When N on O's site in BaGa2Ge2O8 in P21/c (site 4e at 0.01 0.08 0.3) is calculated with r2SCAN with HSE06 band edges, the ZPL (h⁺ capture at q = -1) is 3.21 eV, the relaxation energy E_rel (hole capture, initial charge -1) is 1.10 eV, the mean energy of the phonons coupled to hole capture by a centre of charge -1 is 60 meV, the lower-bound Huang-Rhys factor for capture of a hole by the defect with charge -1 is 18.4, the classical barrier for nonradiative hole capture in charge state -1 is 1.01 eV and the photoluminescence peak energy for radiative recombination of a valence-band hole with the defect in charge state -1 is 2.11 eV.
We ran r2SCAN with HSE06 band edges on a Li interstitial in MgCN₂ (magnesium cyanamide) in No. 194 (remark: further charges may be stable) and found that its ZPL (h⁺ capture at q = 0) is 3.62 eV, its relaxation energy E_rel (hole capture, initial charge 0) is 2.00 eV, its mean energy of the phonons coupled to hole capture by a centre of charge 0 is 100 meV, its lower-bound Huang-Rhys factor for capture of a hole by the defect with charge 0 is 19.9, its classical barrier for nonradiative hole capture in charge state 0 is 0.33 eV and its photoluminescence peak energy for radiative recombination of a valence-band hole with the defect in charge state 0 is 1.62 eV.
When a Cr-for-Zn substitution in ordered Cd₀.₅Zn₀.₅Te in No. 160 is calculated with r2SCAN+rVV10 with HSE06 band edges (remark: further charges may be stable), the ZPL (h⁺ capture at q = -1) is 1.17 eV, the relaxation energy E_rel (hole capture, initial charge -1) is 0.13 eV, the photoluminescence peak energy for radiative recombination of a valence-band hole with the defect in charge state -1 is 1.04 eV and the photoluminescence linewidth at 300 K for recombination of a valence-band hole with the defect in charge state -1 is 0.19 eV.
When an As-for-S substitution in rubidium platinum sulfide (RbPt₂S₃) in No. 166 is calculated with r2SCAN with HSE06 band edges, the ZPL (h⁺ capture at q = -1) is 1.12 eV, the relaxation energy E_rel (hole capture, initial charge -1) is 0.24 eV, the mean energy of the phonons coupled to hole capture by a centre of charge -1 is 18 meV, the lower-bound Huang-Rhys factor for capture of a hole by the defect with charge -1 is 13.3, the classical barrier for nonradiative hole capture in charge state -1 is 0.80 eV and the photoluminescence peak energy for radiative recombination of a valence-band hole with the defect in charge state -1 is 0.88 eV.
When Ca on Cs's site in CsOH·2H2O in Pca21 (site 4a at 0.15 0.4 0.39) is calculated with r2SCAN with HSE06 band edges (remark: further charges may be stable), the ZPL (h⁺ capture at q = 0) is 4.92 eV, the relaxation energy E_rel (hole capture, initial charge 0) is 4.20 eV, the mean energy of the phonons coupled to hole capture by a centre of charge 0 is 136 meV and the classical barrier for nonradiative hole capture in charge state 0 is 0.03 eV.
When a Se interstitial in mercury cadmium selenide (HgCd₂Se₃) in No. 9 is calculated with r2SCAN+rVV10 with HSE06 band edges, the ZPL of the conduction-band-to-defect transition (initial charge state +1) is 0.53 eV and the reorganization energy for electron capture by the q = +1 defect is 0.43 eV.
When N on the Al site in Al₅C₃N in No. 186 (2b position, fractional coordinates 1/3, 2/3, 0.89) is calculated with r2SCAN with HSE06 band edges (remark: further charges may be stable), the ZPL (h⁺ capture at q = -1) is 1.45 eV, the relaxation energy E_rel (hole capture, initial charge -1) is 0.79 eV, the mean energy of the phonons coupled to hole capture by a centre of charge -1 is 71 meV, the classical barrier for nonradiative hole capture in charge state -1 is 0.14 eV, the photoluminescence peak energy for radiative recombination of a valence-band hole with the defect in charge state -1 is 0.66 eV and the photoluminescence linewidth at 300 K for recombination of a valence-band hole with the defect in charge state -1 is 0.60 eV.
We ran r2SCAN with HSE06 band edges on an O-site vacancy in Bi₂Si₃O₉ in No. 176 (6h position, fractional coordinates 0.06, 0.81, 0.25) (remark: further charges may be stable) and found that its ZPL of the conduction-band-to-defect transition (initial charge state +2) is 2.68 eV, its reorganization energy for electron capture by the q = +2 defect is 1.75 eV, its avg. phonon energy (e⁻ capture at q = +2) is 31 meV, its Huang–Rhys factor S (lower bound, electron capture, q = +2) is 55.7, its classical barrier for nonradiative electron capture in the +2 charge state is 0.12 eV and its emission peak energy for radiative electron capture in charge state +2 is 0.93 eV.